When VBr$_2$ (space group P312) is calculated with r2SCAN+rVV10, the site magnetic moment (max.) is 2.55 Bohr magnetons and the energy change from FM to the most stable non-FM ordering is -119 meV per magnetic atom.
When NaCoAlF6 (space group R3) is calculated with r2SCAN+U, the site magnetic moment (max.) is 2.66 Bohr magnetons, the saturation magnetic polarisation J$_s$ is 0.00 T and the energy change from FM to the most stable non-FM ordering is -1 meV per magnetic atom.
When Cr$_3$Si$_{11}$O$_{16}$Se$_9$ (space group P$\bar{3}$m1) is calculated with r2SCAN+rVV10, the site magnetic moment (max.) is 2.89 Bohr magnetons, the saturation magnetic polarisation J$_s$ is 0.00 T and the energy change from FM to the most stable non-FM ordering is -27 meV per magnetic atom.
We ran r2SCAN+U on K$_2$MoF$_5$ (space group P4/mmm) and found that its site magnetic moment (max.) is 1.69 Bohr magnetons, its saturation magnetic polarisation J$_s$ is 0.00 T and its energy change from FM to the most stable non-FM ordering is -31 meV per magnetic atom.
When CaCu5-type LaNi$_5$ is calculated with r2SCAN, the site magnetic moment (max.) is 0.49 Bohr magnetons, the saturation magnetic polarisation J$_s$ is 0.25 T, the absolute value of the spin polarization at E$_F$ is 56 % and the energy change from FM to the most stable non-FM ordering is 26 meV per magnetic atom.
When BaCoO$_2$ (space group P3$_1$21) is calculated with r2SCAN, the site magnetic moment (max.) is 2.22 Bohr magnetons and the saturation magnetic polarisation J$_s$ is 0.00 T.
When Fe(OH)Br (space group C2/m) is calculated with r2SCAN+U+rVV10, the site magnetic moment (max.) is 3.43 Bohr magnetons, the saturation magnetic polarisation J$_s$ is 0.00 T and the energy change from FM to the most stable non-FM ordering is -4 meV per magnetic atom.
When IrOsO4 (space group I41md) is calculated with r2SCAN (remark: the magnetic order is undecided), the site magnetic moment (max.) is 0.35 Bohr magnetons, the saturation magnetic polarisation J$_s$ is 0.00 T, the absolute value of the spin polarization at E$_F$ is 0.0 % and the energy change from FM to the most stable non-FM ordering is -3 meV per magnetic atom.
We ran PBE on alpha′-FeCo and found that its site magnetic moment (max.) is 2.81 Bohr magnetons, its saturation magnetic polarisation J$_s$ is 2.29 T, its absolute value of the spin polarization at E$_F$ is 58 % and its energy change from FM to the most stable non-FM ordering is 200 meV per magnetic atom. Experimentally, it has an ordered moment of 3 μB (CuZn type, for Fe, ordered state) and a saturation magnetisation of 2.433 T (wairauite).
When FeNiPt$_2$ (space group I4/mmm) is calculated with r2SCAN, the site magnetic moment (max.) is 3.40 Bohr magnetons, the saturation magnetic polarisation J$_s$ is 1.07 T, the absolute value of the spin polarization at E$_F$ is 66 % and the energy change from FM to the most stable non-FM ordering is 19 meV per magnetic atom.